formula & symmetry & case & theory & result \\
\hline
MgGaAlSe$_{4}$ & I-4, No. 82 & - & r²SCAN & n$_{o}$ 2.322; index of refraction for c-polarized light 2.369 \\
SrAgP & P63/mmc & electrons & HSE06 + spin-orbit coupling & S at carrier concentration 1e+18 cm⁻³ and T = 600 K -714 uV/K; S at carrier concentration 1e+19 cm⁻³ and T = 600 K -517 uV/K; S at carrier concentration 1e+20 cm⁻³ and T = 600 K -327 uV/K; S at carrier concentration 1e+21 cm⁻³ and T = 600 K -157 uV/K \\
P-3m1 Ni2In3(01-11) on Fd-3m Ge(100) & - & - & r2SCAN+rVV10 & minimum atom–atom distance between film and substrate 2.29 Å; interface dipole Δ -0.232 eV \\
MAX-phase Ti$_{2}$GaC & - & substitutional vanadium impurity at the Ga site, x_V = 12.5% & HSE & N(E) within ~0.4 eV of E$_{F}$ 0.340 states/eV per atom; spin polarization P close to the Fermi level 3.03 %; net spin magnetisation per cell 3.02 μB; largest atomic spin magnetic moment 2.444 μB \\